AlMg2AsN4 (#1) by r2SCAN => unit cell volume 184.6 Å³, number of atoms in the cell 16, volume per atom 11.54 Å³
Zr5Pb3 (P63/mcm) by PBE => unit-cell volume 381.3 Å³, number of atoms in the cell 16
ZrGeSi (#63) by r2SCAN => cell volume V 210.2 Å³, number of atoms in the cell 12
C6H12O2 (P-1) by PET-OMAD-S+D3(BJ) (machine-learned potential) => conventional cell volume 325.2 Å³, number of formula units Z 2
barium niobium tin oxide (Ba3NbSn2O9) (#164) by r2SCAN => volume of the unit cell 219.2 Å³, number of atoms in the cell 15
molybdenum tungsten nitride (MoW7N8) (#44) by r2SCAN => volume of the unit cell 322.9 Å³, number of formula units Z 2
thallium ruthenium oxide (Tl4Ru6O19) (#146) by r2SCAN => unit cell volume (hexagonal axes, 87 atoms) 1168 Å³
PbSeS (#31) by HSE06 => unit cell volume (6 atoms) 181.0 Å³, volume per atom 30.17 Å³
Ga2PSb (#156) by PBEsol => unit cell volume 96.56 Å³, number of atoms in the cell 4
Hg4SSeTe2 (P-42m) by PBEsol => unit cell volume 246.5 Å³, number of atoms in the cell 8
NiB (Pnma) by PBE => cell volume 64.96 Å³, number of atoms in the cell 8
intermetallic Ta2NbWCu2 (#65) by r2SCAN => unit cell volume 187.7 Å³, number of formula units Z 2, volume per atom 15.64 Å³
manganese vanadium oxide (MnVO4) (#74) by r²SCAN+U => unit cell volume (Z = 4) 253.2 Å³
barium manganese niobium oxide (Ba3Mn2NbO9) (#12) by r²SCAN+U => unit cell volume (Z = 2) 386.4 Å³
Pt12SiGe3 (#111) by HSE12s => volume of the conventional unit cell 238.7 Å³, number of formula units Z 1
LaNi2B2C (I4/mmm) by PET-OMat-S (machine-learned potential) => conventional cell volume 140.5 Å³, number of atoms in the cell 12, volume per atom 11.71 Å³
GaInPSb (#47) by PET-OMAD-S (machine-learned potential) => cell volume 84.32 Å³, number of atoms in the cell 4
Se4SCl2 (#5) by r²SCAN+rVV10 => cell volume 378.6 Å³, number of formula units Z 2
Ir24Ge2O3 (#2) by r2SCAN => unit cell volume (Z = 2) 834.6 Å³, volume per atom 14.39 Å³
CdK4Rb2P2Te (#166) by r2SCAN => unit cell volume (hexagonal axes, Z = 3) 1214 Å³
NbPd2 (I4/mmm) by r2SCAN => unit cell volume 95.41 Å³, number of formula units Z 2
Co2Pd2Cu (I4mm) by EAM (force field) => conventional cell volume (10 atoms) 129.0 Å³
ZnSiO3 ilmenite by r2SCAN => unit-cell volume (hexagonal axes) 268.9 Å³, number of formula units Z 6
Ti3AlTe6 (R-3) by PET-OMat-S (machine-learned potential) => unit-cell volume (hexagonal axes) 785.5 Å³, number of formula units Z 3, volume per atom 26.18 Å³